We ran HSE06 on Li7N2At (space group R3m) and found that its calculated E<sub>gap</sub> is 2.41 eV.

When the (101) surface of Ru2Co2CuAl5 (space group P4/mmm) (11.6 Å film) is calculated with r²SCAN+rVV10 (remark: doubtful), the spin polarization P close to the Fermi level is -8.86 %.

When rock-salt ZnS (space group Fm-3m) is calculated with BEEF-vdW, the density of states within about 0.2 eV of the Fermi energy is 0.234 states/eV per atom and the Fermi-surface average of v<sub>F</sub> is 3.090 10⁵ m/s.

When MnTiV<sub>4</sub>O<sub>12</sub> (manganese titanium vanadium oxide) (space group C2) is calculated with r²SCAN+U, the bulk modulus B is 52 GPa.

When orthorhombic PdS2 (space group Pbca) is calculated with r²SCAN+rVV10, the net spin moment is 0.00 μB/atom.

When a neutral O vacancy (site 2 of 2) in 4H-BaCrO3 (space group P63/mmc) (40-atom cell) is calculated with r2SCAN (remark: not the ground state), the density of states within about 0.4 eV of the Fermi energy is 0.410 states/eV per atom, the spin polarization P close to the Fermi level is 100 %, the total spin magnetic moment of the cell is 18 μB and the highest spin magnetic moment among all atomic sites is 2.365 μB.

When Ge<sub>2</sub>Si<sub>7</sub>C<sub>3</sub> (space group Cm) is calculated with r2SCAN, the heat of formation is 0.25 eV atom⁻¹.

When Zr5As2Te4 (space group R-3m) is calculated with r²SCAN+rVV10, the net spin moment is 0.00 μB/atom.

When Nb<sub>2</sub>PtGa intermetallic (space group Pmmm) is calculated with r2SCAN, the reflectivity at 450 nm is 56 %, the reflectivity at 550 nm is 56 %, the reflectivity at 633 nm is 55 % and the reflectivity at 650 nm is 55 %.

We ran r2SCAN on CaScPd2As2 (space group P63/mmc) and found that its heat of formation is -1.09 eV atom⁻¹.

We ran HSE06 on Ba2PtPuO6 (space group C2/m) and found that its calculated E<sub>g</sub>^dir is 1.14 eV.

We ran PBEsol on ordered ZnS<sub>0.6</sub>Se<sub>0.4</sub> (space group C2) and found that its calculated E<sub>gap</sub> is 1.70 eV.